Computed values

| Compound | Symmetry | System | Theory | Result | expt. |
|---|---|---|---|---|---|
| Ba2SrZn2 | P-3m1 | - | MACE-MPA-0 (machine-learned potential) | frequency of the lowest Γ-point optical mode (negative values denote imaginary frequencies) 59.25 cm-1 | - |
| zinc monoxide | P63mc | biaxially strained by +1% in the (11-20) plane | MS0 | calculated E_g (direct) 0.904 eV | unstrained ZnO (wurtzite, P63mc): band gap 3.37 eV (bulk) |
| SrAgAuSn2 | I-4m2 | - | r2SCAN | partial DOS of Sr 4d states at E_F per eV and Sr atom 0.29; partial DOS of Ag 4d states at E_F per eV and Ag atom 0.063; partial DOS of Au 5d states at E_F per eV and Au atom 0.092; partial DOS of Sn 5s states at E_F per eV and Sn atom 0.047; partial DOS of Sn 5p states at E_F per eV and Sn atom 0.41 | - |
| CaGeAs2O8 | C2/m | - | GW (G0W0 from HSE06) | calculated band gap E_g 6.2 eV | - |
| BaAg2SiSe2S2 | C2 | - | r2SCAN+rVV10 | shear modulus of elasticity 18.2 GPa; elastic modulus (E) 48.2 GPa; Poisson's ratio ν 0.32; crystal density 5.17 g/cc; bulk modulus 41.6 GPa; Ranganathan–Ostoja-Starzewski anisotropy index 0.72 | - |
| Ti2Ni3PdAl2 | P-4m2 | - | r2SCAN | reflectance at 450 nm 49 %; reflectance at 550 nm 47 %; reflectance at 633 nm 44 %; reflectance at 650 nm 44 % | - |
| Rb3Mn2I2Br5 | I4/mmm | - | r2SCAN+U+rVV10 | avg. spin mag. moment per Mn (own + induced) 5 μB | - |
| C14H12ClNO2 | P-1 | - | r2SCAN+rVV10 | conduction-band density-of-states effective mass 12 m_e; effective density of states in the conduction band at 300 K 1e+21 per cm³; energy separation to the next conduction band 0.06 eV; effective mass of holes 6.7 m_e; effective hole mass for density of states calculations 8.1 m_e; effective density of states at the valence band edge at 300 K 5.8e+20 per cm³ | - |
| RbSr2CdF8 | Pmmm | - | r2SCAN | E_form -3.2 eV atom⁻¹ | - |
| RuTaO4 | I41md | - | r2SCAN | calculated E_g (with SOC) 0.00 eV | - |
| Cs2SiTe2S | C2/m | - | r2SCAN+rVV10 | conduction-band density-of-states effective mass 1.5 m_e; effective density of states in the conduction band at 300 K 4.7e+19 per cm³; energy separation to the next conduction band 0.22 eV; effective mass of holes 1.7 m_e; effective hole mass for density of states calculations 2.4 m_e; effective density of states at the valence band edge at 300 K 9.5e+19 per cm³ | - |
| BaAgAuSnSe4 | C2 | temp. 300 K | r2SCAN+rVV10 | median mean free path (MFP) of heat-conducting phonons 17 nm; κ-weighted median phonon speed 1.3 km/s; median phonon lifetime (heat-carrying modes) 12 ps | - |